Calculated properties

monoclinic CrVH (space group Cm) / PBE / volume of the unit cell 54.14 Å³ / number of atoms in the cell 6
hexagonal SnAgLu (space group P-62m) / r²SCAN / volume of the conventional unit cell 203.5 Å³ / number of atoms in the cell 9
ZnHgGe2O6 (space group R3) / HSE12+SOC / volume of the unit cell (hexagonal axes) 299.5 Å³ / number of formula units Z 3
triclinic RuCrSbO7 (space group P1) / r2SCAN+U+rVV10 / cell volume V (60 atoms) 663.0 Å³